{"formula": "Cu3MgV4O14", "sg": "#1", "xc": "r²SCAN+U", "unit cell volume (22 atoms) [Å³]": 293.0, "volume per atom [Å³]": 13.32}
{"formula": "Sc3Mn2Ag", "sg": "#123", "xc": "HSE06", "remark": "doubtful: it relaxed to a cell whose proportions differ from the given one's by over 8%", "unit cell volume (Z = 1) [Å³]": 123.6, "volume per atom [Å³]": 20.60}
{"formula": "AuInS2", "sg": "#84", "xc": "PBEsol", "unit cell volume [Å³]": 229.0, "number of formula units Z": 2}
{"formula": "Li5AuAs2", "sg": "#194", "xc": "r²SCAN", "unit cell volume [Å³]": 269.6, "number of formula units Z": 2}
{"formula": "Ni6NAsBi2", "sg": "#225", "xc": "r²SCAN", "unit cell volume (40 atoms) [Å³]": 584.6, "volume per atom [Å³]": 14.61}
{"formula": "Zr2PdAuCu2In2", "sg": "P-4m2", "xc": "HSE06", "unit cell volume [Å³]": 140.6, "number of atoms in the cell": 8}
{"formula": "TiHf2NbSi8", "sg": "#25", "xc": "r²SCAN", "unit cell volume [Å³]": 184.1, "number of atoms in the cell": 12, "volume per atom [Å³]": 15.35}
{"formula": "In2PAs", "sg": "#160", "xc": "RPBE", "unit cell volume (hexagonal axes, 24 atoms) [Å³]": 704.3}
{"formula": "KBa2SrCrTiRu2O12", "sg": "#160", "xc": "r²SCAN", "unit cell volume (hexagonal axes) [Å³]": 775.8, "number of atoms in the cell": 60}
{"formula": "Ca2CdSb2", "sg": "#62", "xc": "r²SCAN+rVV10", "unit cell volume [Å³]": 585.8, "number of formula units Z": 4}
{"formula": "Ge3Si", "sg": "#156", "xc": "PET-OMAD-S (machine-learned potential)", "unit cell volume [Å³]": 175.7, "number of formula units Z": 2}
{"formula": "LiVSi2N4", "sg": "#194", "xc": "r²SCAN+rVV10", "unit cell volume (16 atoms) [Å³]": 144.5}
{"formula": "Ba3Ca4Sn4", "sg": "#71", "xc": "r²SCAN", "unit cell volume (22 atoms) [Å³]": 807.0}
{"formula": "MnGaGe", "sg": "#129", "xc": "r²SCAN+rVV10", "unit cell volume (Z = 2) [Å³]": 93.90}
{"formula": "Zr5S4", "sg": "I4/m", "xc": "PBEsol", "unit cell volume [Å³]": 358.9, "number of formula units Z": 2}
{"formula": "Co2CuBeSi4", "sg": "#166", "xc": "r²SCAN", "unit cell volume (hexagonal axes, Z = 3) [Å³]": 288.5}
{"formula": "BaCaNb2O6", "sg": "#44", "xc": "PBEsol", "unit cell volume [Å³]": 263.9, "number of formula units Z": 2}
{"formula": "TlZnBe3F9", "sg": "P-6c2", "xc": "r²SCAN", "unit cell volume [Å³]": 372.7, "number of atoms in the cell": 28}
{"formula": "α-PbO2-type TiO2", "xc": "LAK", "unit cell volume [Å³]": 125.9, "number of formula units Z": 4, "volume per atom [Å³]": 10.49}
{"formula": "RbCa2Mo2O8(OH)·H2O", "sg": "#9", "xc": "HSE06", "unit cell volume (Z = 4) [Å³]": 1081}
{"formula": "MgZnO2", "sg": "#156", "xc": "r²SCAN", "unit cell volume [Å³]": 47.29, "number of formula units Z": 1}
{"formula": "Rb3ScBr6", "sg": "#14", "xc": "PBE", "unit cell volume (20 atoms) [Å³]": 787.0}
{"formula": "BaMgAuGa2", "sg": "#44", "xc": "r²SCAN+SOC", "unit cell volume (Z = 2) [Å³]": 235.2, "volume per atom [Å³]": 23.52}
{"formula": "Ca2S5O", "sg": "#5", "xc": "PBEsol", "unit cell volume (Z = 2) [Å³]": 330.1}
{"formula": "KSeO2F", "sg": "P21/m", "xc": "r²SCAN", "unit cell volume [Å³]": 183.3, "number of atoms in the cell": 10}
{"formula": "Ga2Al2SiSb2Te", "sg": "#5", "xc": "r²SCAN+rVV10", "unit cell volume [Å³]": 437.9, "number of formula units Z": 2}
{"formula": "RbSrBr2I", "sg": "#123", "xc": "PBE+D3(BJ)", "unit cell volume [Å³]": 223.2, "number of formula units Z": 1}
{"formula": "Na4RhH5", "sg": "#79", "xc": "r²SCAN", "unit cell volume (20 atoms) [Å³]": 253.0}
{"formula": "BeZnSi2SbP3", "sg": "#1", "xc": "HSE06", "unit cell volume (8 atoms) [Å³]": 156.6}
{"formula": "LaFeMnSi2", "sg": "#119", "xc": "HSE06", "remark": "doubtful", "unit cell volume (Z = 2) [Å³]": 186.5, "volume per atom [Å³]": 18.65}
{"formula": "CdI2-type HfTe2", "xc": "LDA", "unit cell volume (3 atoms) [Å³]": 82.98, "volume per atom [Å³]": 27.66}
{"formula": "CaN2", "sg": "#63", "xc": "r²SCAN", "unit cell volume [Å³]": 172.0, "number of formula units Z": 4}